Calculated properties

Q: What does LAK give for PbS6SnSr4 [C2, #5] (remark: doubtful)?
A: The average electron effective mass is 0.51 m0.

Task: estimate the HSE result for OSb2Sr4 [I4mm, #107].
Answer: average electron effective mass 0.23 m0

Q: What does r²SCAN+rVV10 give for K2AgPaSe4 [P2/m]?
A: The average electron effective mass is 10.00 m0.

Q: What does r²SCAN+rVV10 give for C16H15ClN2O [P-1, #2]?
A: The average electron effective mass is 3.20 m0.